Computed values

Calculations on neptunium-237 Mössbauer spectra of tetragonal NpCs2I5Br (No. 107) with DFT-r2SCAN yield an isomer shift (IS) at the Np site relative to NpAl2 of 1 mm/s.
With r²SCAN+rVV10, we obtain for neptunium-237 Mössbauer spectra of monoclinic Np2MnRb2Te6 (No. 12) an isomer shift (IS) at the Np site relative to NpAl2 of 10 mm/s.
With r²SCAN+rVV10, we obtain for the 237Np Mössbauer spectrum of NiNpCl6 (P-31m) an isomer shift (IS) at the Np site relative to NpAl2 of -4 mm/s.
Calculations on neptunium-237 Mössbauer spectra of monoclinic NpScLi2Se4 (No. 10) with DFT-r2SCAN yield an isomer shift (IS) at the Np site relative to NpAl2 of 20 mm/s.
Calculations on neptunium-237 Mössbauer spectra of monoclinic Np2UTl3S6 (No. 12) with r²SCAN+rVV10 yield an isomer shift (IS) at the Np site relative to NpAl2 of 22 mm/s.
With DFT-r2SCAN, we obtain for neptunium-237 Mössbauer spectra of hexagonal NpCl3 (No. 176) an isomer shift (IS) at the Np site relative to NpAl2 of 34 mm/s.
Calculations on the 237Np Mössbauer spectrum of KPbNpCl6 (P-31c) with DFT-r2SCAN yield an isomer shift (IS) at the Np site relative to NpAl2 of 30 mm/s.
Calculations on neptunium-237 Mössbauer spectra of rhombohedral NpPm3Cs3S8 (No. 166) with r²SCAN+rVV10 yield an isomer shift (IS) at the Np site relative to NpAl2 of -3 mm/s.
With DFT-r2SCAN, we obtain for neptunium-237 Mössbauer spectra of monoclinic CaNpP2O8 (No. 5) an isomer shift (IS) at the Np site relative to NpAl2 of -4 mm/s.